Computed values

r²SCAN predicts that Ni3Be2Sb2 (R-3m, No. 166) has a conventional cell volume (hexagonal axes, 21 atoms) of 311.4 Å³.
MACE-MPA-0 (machine-learned potential) predicts that LiTiO2 (P4/mmm, No. 123) has a conventional cell volume (Z = 1) of 36.05 Å³ and a volume per atom of 9.012 Å³.
r²SCAN gives KScSiO4 (Pnma) a conventional cell volume (28 atoms) of 364.0 Å³ and a volume per atom of 13.00 Å³.
PBE predicts that SnGeSi (Cm, No. 8) has a conventional cell volume of 315.9 Å³ and a number of atoms in the cell of 12.
PET-OMat-S (machine-learned potential) gives LaYBi2 (P4/mmm, No. 123) a conventional cell volume (Z = 1) of 138.1 Å³.
CHGNet 0.3.0 (machine-learned potential) predicts that SnSiO4 (I41/amd) has a conventional cell volume of 267.9 Å³ and a number of formula units Z of 4.
rMS-RPBEl predicts that cadmium sulfide (P3121, No. 152) has a conventional cell volume of 138.8 Å³ and a number of formula units Z of 3.
PBE predicts that SrNi9P5 (P63/mmc, No. 194) has a conventional cell volume of 394.5 Å³ and a number of formula units Z of 2.
LDA predicts that hcp Ru (P63/mmc) has a conventional cell volume of 26.25 Å³, a number of atoms in the cell of 2 and a volume per atom of 13.12 Å³.
r²SCAN gives silver (R-3m, No. 166) a conventional cell volume (hexagonal axes) of 155.8 Å³, a number of atoms in the cell of 9 and a volume per atom of 17.32 Å³.
r²SCAN+U predicts that BeFeF5 (C2/c, No. 15) has a conventional cell volume (Z = 4) of 358.1 Å³.
PBEsol predicts that InGaO3 (R3c) has a conventional cell volume (hexagonal axes, 30 atoms) of 330.9 Å³.
r²SCAN gives In3Al2As3Sb2 (R3m, No. 160) a conventional cell volume (hexagonal axes) of 864.1 Å³, a number of formula units Z of 3 and a volume per atom of 28.80 Å³.
PBEsol gives BaCaGeS4 (P21/m, No. 11) a conventional cell volume of 344.3 Å³ and a number of formula units Z of 2.
PBE predicts that CsAgO (I4/mmm, No. 139) has a conventional cell volume (Z = 8) of 683.4 Å³.
PBEsol gives LaMnSi (P4/nmm, No. 129) a conventional cell volume (6 atoms) of 118.4 Å³.
HSEsol predicts that ZrSnTe4 (Cmc21) has a conventional cell volume of 751.7 Å³ and a number of formula units Z of 4.
MS1 predicts that Hf3In (P63/mmc, No. 194) has a conventional cell volume of 169.5 Å³ and a number of atoms in the cell of 8.
PBEsol gives K5InO2S (P4/mmm, No. 123) a conventional cell volume of 255.5 Å³ and a number of atoms in the cell of 9.
PET-MAD-S 1.6 (machine-learned potential) gives Si3Ge5 (P-43m, No. 215) a conventional cell volume of 174.1 Å³, a number of formula units Z of 1 and a volume per atom of 21.76 Å³.
r²SCAN gives B5N2P2Sb (R3m, No. 160) a conventional cell volume (hexagonal axes, 30 atoms) of 317.2 Å³.
r²SCAN+rVV10 predicts that C2H8AuBrN4S2 (C2/c) has a conventional cell volume of 889.2 Å³ and a number of atoms in the cell of 72.
non-SCC DFTB+LJ (tight binding) predicts that diamond (carbon) has a conventional cell volume of 46.48 Å³, a number of atoms in the cell of 8 and a volume per atom of 5.810 Å³.
MACE-MPA-0 (machine-learned potential) predicts that Rb2TeBr3Cl3 (Cm, No. 8) has a conventional cell volume of 653.2 Å³, a number of atoms in the cell of 18 and a volume per atom of 36.29 Å³.
r²SCAN+rVV10 gives Hg2ScTaO6 (R-3, No. 148) a conventional cell volume (hexagonal axes) of 372.0 Å³, a number of formula units Z of 3 and a volume per atom of 12.40 Å³.
r²SCAN+D3(BJ) predicts that arsenic (R-3m, No. 166) has a conventional cell volume (hexagonal axes, 24 atoms) of 696.5 Å³.
PET-OMat-S (machine-learned potential) gives Al4Fe2IrRh (P4/mmm, No. 123) a conventional cell volume (Z = 1) of 101.8 Å³ and a volume per atom of 12.73 Å³.
HSE06+D3(BJ) gives HfMo3S5Te3 (P3m1, No. 156) a conventional cell volume of 233.4 Å³ and a number of formula units Z of 1.
PBEsol predicts that Pb3MgS4 (P4/mmm, No. 123) has a conventional cell volume of 191.9 Å³ and a number of atoms in the cell of 8.
SevenNet-l3i5 (machine-learned potential) predicts that HfZr3Mn4Rh4Ge4 (P-43m) has a conventional cell volume (16 atoms) of 239.0 Å³.
rMS-RPBEl predicts that Ba2SrAg (P4/mmm, No. 123) has a conventional cell volume of 195.5 Å³, a number of formula units Z of 1 and a volume per atom of 48.89 Å³.
r²SCAN predicts that CdZn4Se4Te (R3m, No. 160) has a conventional cell volume (hexagonal axes) of 749.1 Å³ and a number of formula units Z of 3.